First-principles data

When Rb2MgFeH6 (space group #164) is calculated with DFT-r2SCAN, the hole mass (in the ab plane) is 22 m_e.
When Sr3Sn2MoO9 (space group #12) is calculated with r2SCAN+U (remark: has imaginary modes; without LO-TO splitting), the highest zone-center phonon frequency is 831 cm-1.
We ran BEEF-vdW on a Sc2NO(110) slab (space group #15) (9.5 Å slab) and found that its work function is 3.53 eV.
When ordered Ba0.5Ca0.5TiO3 (space group #38) (at a temperature of 600 K) is calculated with DFT-r2SCAN, the frequency below which heat is carried in 100 nm grains (50%) is 91 cm-1 and the frequency below which heat is carried in 100 nm grains (90%) is 398 cm-1.
When Sc2CoCuSn2 (space group #156) is calculated with r2SCAN, harmonic, the top of the phonon spectrum by r2SCAN is 247 cm⁻¹, the lowest phonon among the waves that double the cell (negative if imaginary) by r2SCAN is 69 cm⁻¹, the ratio of the lowest phonon gap's upper edge to its lower (1 if there is no gap) by r2SCAN is 1, the root-mean-square displacement of Sn along one axis at 0 K by r2SCAN is 0.0355 Å, the mean frequency of Sn's vibrations by r2SCAN is 134 cm⁻¹ and the mean force constant of Sn by r2SCAN is 147 N/m.
We ran DFT-HSE06 on BeGa2O4 (space group #62) and found that its computed least direct gap is 5.39 eV.
When recoil-free γ-ray resonance absorption by ruthenium-99 in Sc3RuPd2 (space group #123) is calculated with DFT-r2SCAN, the isomer shift against Ru metal (Ru) is -0.08 mm/s, the quadrupole coupling (Ru) is 0.45 mm/s, the field gradient Vzz (Ru) is 5.75 ×10²¹ V/m² and the field gradient's asymmetry (Ru) is 0.00.
We ran DFT-r2SCAN on SrNiCu2Ga4 (space group #166) and found that its reflectance (450 nm) is 50 %, its reflectance (550 nm) is 47 %, its reflectance (633 nm) is 56 % and its reflectance (650 nm) is 58 %.
We ran r2SCAN+rVV10 on Cm2GeCl2 (space group #164) and found that its formation energy is -1.77 eV/atom.
We ran PBEsol+D3(BJ) on tetragonal CHN (space group I4mm) (at 1 GPa) and found that its hole mass (harmonic mean over directions) is 2.681 m_e.
When ScMg2Zn3 (space group #123) is calculated with DFT-r2SCAN, the states at the Fermi level is 0.41 per eV per atom.
We ran DFT-r2SCAN on NiZnGa4 (space group #140) and found that its unscreened plasma energy of free electrons is 5.91 eV, its least unscreened plasma energy over polarisations is 5.05 eV, its lowest plasmon is 14.65 eV, its plasmonic quality −ε1/ε2 at 633 nm is 0.22, its sunlight absorbed by an opaque piece is 30 % and its daylight through a 10 nm film is 12 %.